Simulation summary

At the HSE06 level, ZnGa$_2$GeP$_4$ (space group I-4, no. 82) shows a calculated lowest direct bandgap of 1.88 eV.
At the r²SCAN level, Zr$_2$Co$_3$Cu$_4$ (space group Fmmm, no. 69) shows a ⟨q$_{Bader}$⟩(Zr) of 1.59 e, a ⟨q$_{Bader}$⟩(Co) of -0.44 e and a ⟨q$_{Bader}$⟩(Cu) of -0.47 e.
According to r2SCAN+rVV10, rubidium cadmium bromide (space group Pnma, no. 62) (remark: without LO-TO splitting) has a highest Γ-point phonon frequency of 180 1/cm.
At the r2SCAN+rVV10 level, the NaCl (001)/Ni (001) interface shows an interfacial spacing d of 2.57 Å.
At the r2SCAN+rVV10 shifted to the HSE06 gap level, SrLaCuSe$_3$ (space group Cmcm, no. 63) shows a calculated optical absorption onset relative to E$_g$ of 0.57 eV, an energy at which direct absorption first reaches 10 per micrometre of 3.50 eV, a 589 nm absorption coefficient due to k-conserving transitions of 0.00 per μm and a photovoltaic efficiency limit of a 0.5 μm film from direct optical transitions of 8.6 %.
According to r2SCAN+U, Ni$_3$Fe$_2$O$_6$ (space group C2/m, no. 12) has a maximum on-site magnetic moment of 3.96 μB, a saturation magnetization of 0.00 T and an E(lowest non-FM order) − E(FM) of -114 meV per magnetic atom.
According to r2SCAN with spin–orbit coupling, n-type carriers in MgHgSi$_2$P$_4$ (space group I-4, no. 82) has a (S²σ/τ)_max at T = 300 K subject to abs(S) ≥ 100 μV/K of 6.3 ×10¹⁰ W/(m K² s).
According to HSE06, CsKCd$_2$F$_6$ (space group P4/mmm, no. 123) has a calculated bandgap energy of 5.3 eV.
At the r²SCAN level, Hf$_3$TiSn$_2$C$_2$ (space group P3m1, no. 156) (remark: metallic, and in good metals electrons carry most of the heat) shows a Pugh's ductility index (B/G) of 1.55, a longitudinal wave speed c$_L$ of 5.07 km/s, a transverse sound velocity of 2.99 km/s, an average acoustic velocity of 3.31 km/s, a T$_D$ of 385 K and a κ$_L$,min of 0.94 W m⁻¹ K⁻¹.
According to r2SCAN+rVV10, Tl$_3$La$_2$CeS$_6$ (space group C2/m, no. 12) has a Ce-site μ$_{spin}$ magnitude (incl. SOC) of 0.98 μB and a total spin magnetic moment with spin-orbit coupling of 0.99 μB per formula unit.
At the r²SCAN level, LaCu$_4$Si$_3$ (space group P4/mmm, no. 123) shows a volume of 16 Å3/atom.
At the r2SCAN+rVV10 and r2SCAN level, AgGa2AsSe2 (space group I-4m2) shows a mean LO phonon frequency ω$_{LO}$ of 26 meV.
According to r2SCAN+rVV10, MgInPuCl6 (space group P-31c) has a DOS effective mass m$_d$* of the conduction band of 13 mₑ, an effective density of states at the conduction band edge at 300 K of 1.2e+21 per cm³, a splitting between the lowest CB and the next like-spin CB of 0.00 eV, an energy separation to the opposite-spin conduction band minimum of 1.66 eV, a valence band DOS mass of 22 mₑ and an effective valence band density of states (300 K) of 2.6e+21 per cm³.
According to r2SCAN with HSE06 band edges, La at the Sr position in BaSr$_2$MgSi$_2$O$_8$ (space group P-3m1, no. 164) (defect formation energy minimized over growth conditions) (remark: further charges may be stable) has a formation energy for E$_F$ in the middle of the band gap of -0.60 eV.
At the r²SCAN level, GdOs$_2$Si$_2$ (space group I4/mmm, no. 139) shows a saturation magnetization of 1.00 T and a spin polarisation P(E$_F$) of -14 %.
According to r2SCAN+rVV10 with HSE06 band edges, Sb at the Se position in 3R-indium monoselenide (Wyckoff position 3a (0, 0, 0.28)) has an unpaired-spin count for q = 0 of 1 and an unpaired-spin count for q = -1 of 0.00.